Calculated properties

MgNiPt2 (space group Cmmm) by r²SCAN -> interband contribution to ε2 at 0.5 eV 65, interband contribution to ε2 at 0.75 eV 46, interband contribution to ε2 at 1 eV 37, interband contribution to ε2 at 1.25 eV 27, interband contribution to ε2 at 1.5 eV 23, interband contribution to ε2 at 2 eV 18
SrHfGe2O7 (space group C2) by r²SCAN -> Vzz(Sr) 11.7 ×10²¹ V/m², ηQ(Sr) 0.85, Sr NQCC (absolute value) 86.6 MHz, highest zero-field quadrupole resonance frequency of the Sr nuclei 13.6 MHz, Vzz(Hf) -16.3 ×10²¹ V/m², ηQ(Hf) 0.22
ThRu (space group Cmcm) by r²SCAN -> thorium 6d occupation number per atom 2.7, mean energy of the filled thorium 6d states measured from the Fermi level -2.29 eV, thorium 5f occupation number per atom 0.6, mean energy of the filled thorium 5f states measured from the Fermi level -1.61 eV, ruthenium 4d occupation number per atom 7.4, mean energy of the filled ruthenium 4d states measured from the Fermi level -2.08 eV
Lu5Y11O24 (space group P1) by r²SCAN -> maximum Pockels coefficient r_max 0.15 pm/V, maximum electro-optic figure of merit n³r 1.12 pm/V, maximum n³r/ε with ε along the applied field 0.09 pm/V